Simulation summary

monoclinic SrTeSe$_{2}$ (#6) was studied in HSE06 + spin-orbit coupling, where its intrinsic charge-carrier density (n$_{i}$, 600 K) equals 1.2e+16 cm⁻³ and its intrinsic charge-carrier density (n$_{i}$, 900 K) equals 3.9e+17 cm⁻³. orthorhombic CaSnBi$_{2}$O$_{8}$ (#65) was studied in r²SCAN, where its volumetric mass density equals 7.140 g/cm3, its nearest-neighbor distance averaged over all atoms equals 2.099 Å, its lattice parameter a equals 6.805 Å, its lattice parameter b equals 7.135 Å, its c equals 6.751 Å and its average Bi-site bond length (4 nearest neighbors) equals 2.101 Å. triclinic C$_{14}$H$_{12}$N$_{2}$O$_{3}$S (#2) was studied in r2SCAN+rVV10, where its m$_{e}$* (27° from [10$\bar{1}$]) equals 2.1 mₑ, its m$_{e}$* (21° from [101]) equals 3.5 mₑ and its electron effective mass at 12° from the normal to the ac plane equals 5.0 mₑ. In(SeO3)F (P-1) (at 300 K) was studied in r²SCAN, where its lattice thermal conductivity equals 2.7 W/(m·K), its isotopically pure κ$_{ph}$ equals 2.7 W/(m·K), its phonon thermal conductivity κ$_{ph}$ in grains of size 100 nm equals 2.2 W/(m·K), its lattice thermal diffusivity α$_{L}$ equals 1.2 mm²/s, its ρc_v equals 2.27 MJ/(m³ K) and its anharmonic linewidth/frequency (heat-capacity-weighted, %) equals 3.6. Within r²SCAN, monoclinic Tl$_{2}$Rh$_{2}$NpS$_{6}$ (#12) is found to have a m*$_{h}$,b of 1.2 mₑ, a hole effective mass at 22° from [101] of 2.2 mₑ and a hole effective mass at 8° from [10$\bar{1}$] of 4.9 mₑ. Within r²SCAN, cubic Rb$_{2}$PdF$_{6}$ (#225) is found to have a distance between the nearest palladium and fluorine atoms of 1.92 Å and a distance between the nearest rubidium and fluorine atoms of 3.03 Å. Within r2SCAN+rVV10, triclinic DyPSeS$_{3}$ (#2) is found to have a ΔH$_{f}$ of -1.2 eV/atom. Within PBEsol, perovskite-type Mn$_{4}$C (#221) (uniaxial [001] strain of +1.2%) (remark: doubtful) is found to have a calculated bandgap of 0.0 eV. The (001) surface of Sr2Rh3Sb4 (Fmmm) (6.6 Å film) was studied in PBEsol, where its workfunction equals 3.8 eV. Within PET-OMat-S (machine-learned potential), monoclinic AlB$_{3}$P$_{3}$As (#8) (remark: without LO-TO splitting) is found to have a maximum zone-center phonon frequency (no LO-TO splitting) of 702 cm-1. Within r²SCAN, neutral Vac$_{\mathrm{Zn}}$ in triclinic La$_{4}$Zn$_{2}$TaVO$_{12}$ (#2) is found to have a vacancy-induced change in total magnetic moment of -2 Bohr magnetons. Within r²SCAN, cubic Hf$_{2}$C (#227) is found to have a reflectance dip wavelength of 550 nm and a reflectivity at the bottom of the spectral dip of 46 %. CeBS3 (Pna21) was studied in r²SCAN, where its Ce 5d PDOS per atom integrated over occupied states equals 1.6, its Ce 4f PDOS per atom integrated over occupied states equals 1.2, its normalized first moment of the occupied Ce 4f projected density of states about the VBM equals -0.22 eV, its B 2p PDOS per atom integrated over occupied states equals 2.2, its S 3p PDOS per atom integrated over occupied states equals 4.5 and its normalized first moment of the occupied S 3p projected density of states about the VBM equals -3.27 eV. Within r²SCAN, cubic Co$_{28}$Ni (#217) (remark: metallic, and in good metals electrons carry most of the heat) is found to have a K/G of 3.13, a v$_{l}$ of 5.87 km s⁻¹, a shear-wave speed c$_{s}$ of 2.78 km s⁻¹, an average sound velocity of 3.13 km s⁻¹, a Debye temperature θ$_{D}$ of 421 K and a theoretical minimum κ$_{L}$ of 1.3 W/(m·K). Within r²SCAN, triclinic KNa$_{2}$P$_{3}$O$_{9}$ (#2) (temperature: 300 K) is found to have a heat-carrier mean free path (median) of 9.2 nm, a median v$_{g}$ of heat-carrying phonons of 2.4 km s⁻¹ and a median lifetime of heat-carrying phonons of 3.4 ps. A (110)-oriented surface of C-type Pm$_{2}$O$_{3}$ was studied in r2SCAN+rVV10, where its surface energy γ equals 1.4 J/m².